At the r2SCAN meta-GGA level, Ti₃Ni₂Pd (#123) shows a reflectance at a wavelength of 450 nm of 46 %, a reflectance at a wavelength of 550 nm of 42 %, a reflectance at a wavelength of 633 nm of 44 % and a reflectance at a wavelength of 650 nm of 46 %. According to r2SCAN meta-GGA, EuRuGe (#129) has a reflectance at a wavelength of 450 nm of 43 %, a reflectance at a wavelength of 550 nm of 41 %, a reflectance at a wavelength of 633 nm of 47 % and a reflectance at a wavelength of 650 nm of 48 %. At the r2SCAN meta-GGA level, YPt₂Zn (#166) shows a reflectance at a wavelength of 450 nm of 50 %, a reflectance at a wavelength of 550 nm of 55 %, a reflectance at a wavelength of 633 nm of 59 % and a reflectance at a wavelength of 650 nm of 60 %. At the r2SCAN meta-GGA level, CaPd₄Bi (#216) shows a reflectance at a wavelength of 450 nm of 52 %, a reflectance at a wavelength of 550 nm of 59 %, a reflectance at a wavelength of 633 nm of 64 % and a reflectance at a wavelength of 650 nm of 62 %. At the r2SCAN meta-GGA level, Sr₂Pd₆CuGe (#12) shows a reflectance at a wavelength of 450 nm of 54 %, a reflectance at a wavelength of 550 nm of 56 %, a reflectance at a wavelength of 633 nm of 55 % and a reflectance at a wavelength of 650 nm of 55 %. At the r²SCAN+rVV10 level, KI4 (P1) shows a reflectance at a wavelength of 450 nm of 24 %, a reflectance at a wavelength of 550 nm of 28 %, a reflectance at a wavelength of 633 nm of 31 % and a reflectance at a wavelength of 650 nm of 32 %. According to r2SCAN meta-GGA, MnPtZn2 (I4/mmm) has a reflectance at a wavelength of 450 nm of 62 %, a reflectance at a wavelength of 550 nm of 59 %, a reflectance at a wavelength of 633 nm of 56 % and a reflectance at a wavelength of 650 nm of 56 %. At the r2SCAN meta-GGA level, V₂MnCo₉ (#123) shows a reflectance at a wavelength of 450 nm of 62 %, a reflectance at a wavelength of 550 nm of 61 %, a reflectance at a wavelength of 633 nm of 62 % and a reflectance at a wavelength of 650 nm of 62 %. According to r2SCAN meta-GGA, MnPd₆Al (#123) has a reflectance at a wavelength of 450 nm of 63 %, a reflectance at a wavelength of 550 nm of 60 %, a reflectance at a wavelength of 633 nm of 57 % and a reflectance at a wavelength of 650 nm of 57 %. At the r2SCAN meta-GGA level, MgRhBi₂ (#164) shows a reflectance at a wavelength of 450 nm of 54 %, a reflectance at a wavelength of 550 nm of 62 %, a reflectance at a wavelength of 633 nm of 65 % and a reflectance at a wavelength of 650 nm of 65 %. At the r2SCAN meta-GGA level, Y₂ZrAu₆ (#12) shows a reflectance at a wavelength of 450 nm of 41 %, a reflectance at a wavelength of 550 nm of 49 %, a reflectance at a wavelength of 633 nm of 52 % and a reflectance at a wavelength of 650 nm of 52 %. At the r2SCAN meta-GGA level, YPt₅Al (#123) shows a reflectance at a wavelength of 450 nm of 63 %, a reflectance at a wavelength of 550 nm of 56 %, a reflectance at a wavelength of 633 nm of 53 % and a reflectance at a wavelength of 650 nm of 54 %. According to r2SCAN meta-GGA, CaYAl₆ (#25) has a reflectance at a wavelength of 450 nm of 65 %, a reflectance at a wavelength of 550 nm of 65 %, a reflectance at a wavelength of 633 nm of 65 % and a reflectance at a wavelength of 650 nm of 65 %. According to r2SCAN meta-GGA, MgCoSn₃ (#12) has a reflectance at a wavelength of 450 nm of 63 %, a reflectance at a wavelength of 550 nm of 60 %, a reflectance at a wavelength of 633 nm of 59 % and a reflectance at a wavelength of 650 nm of 59 %. At the r2SCAN meta-GGA level, ZrPdSb (#62) shows a reflectance at a wavelength of 450 nm of 47 %, a reflectance at a wavelength of 550 nm of 47 %, a reflectance at a wavelength of 633 nm of 47 % and a reflectance at a wavelength of 650 nm of 47 %. At the r2SCAN meta-GGA level, LiScPtIn (#216) shows a reflectance at a wavelength of 450 nm of 45 %, a reflectance at a wavelength of 550 nm of 52 %, a reflectance at a wavelength of 633 nm of 43 % and a reflectance at a wavelength of 650 nm of 40 %. According to r2SCAN meta-GGA, Ca₂Pt₃Ga₄Si (#115) has a reflectance at a wavelength of 450 nm of 54 %, a reflectance at a wavelength of 550 nm of 61 %, a reflectance at a wavelength of 633 nm of 60 % and a reflectance at a wavelength of 650 nm of 60 %. According to r2SCAN meta-GGA, CaAgIn₂ (#63) has a reflectance at a wavelength of 450 nm of 61 %, a reflectance at a wavelength of 550 nm of 61 %, a reflectance at a wavelength of 633 nm of 59 % and a reflectance at a wavelength of 650 nm of 59 %. According to r2SCAN meta-GGA, CaCu₂Ga₃ (#191) has a reflectance at a wavelength of 450 nm of 55 %, a reflectance at a wavelength of 550 nm of 56 %, a reflectance at a wavelength of 633 nm of 71 % and a reflectance at a wavelength of 650 nm of 72 %. According to r2SCAN meta-GGA, MgNi (#221) has a reflectance at a wavelength of 450 nm of 41 %, a reflectance at a wavelength of 550 nm of 52 %, a reflectance at a wavelength of 633 nm of 63 % and a reflectance at a wavelength of 650 nm of 65 %. According to r2SCAN meta-GGA, Zr₅ZnAs₃ (#193) has a reflectance at a wavelength of 450 nm of 45 %, a reflectance at a wavelength of 550 nm of 56 %, a reflectance at a wavelength of 633 nm of 58 % and a reflectance at a wavelength of 650 nm of 58 %. At the r2SCAN meta-GGA level, YMnCoB₂ (#119) shows a reflectance at a wavelength of 450 nm of 42 %, a reflectance at a wavelength of 550 nm of 45 %, a reflectance at a wavelength of 633 nm of 49 % and a reflectance at a wavelength of 650 nm of 49 %. At the r²SCAN+rVV10 level, InSb2Te4 (Cmcm) shows a reflectance at a wavelength of 450 nm of 68 %, a reflectance at a wavelength of 550 nm of 68 %, a reflectance at a wavelength of 633 nm of 64 % and a reflectance at a wavelength of 650 nm of 64 %. At the r2SCAN meta-GGA level, Ba₂PtIn₆ (#164) shows a reflectance at a wavelength of 450 nm of 56 %, a reflectance at a wavelength of 550 nm of 64 %, a reflectance at a wavelength of 633 nm of 63 % and a reflectance at a wavelength of 650 nm of 63 %.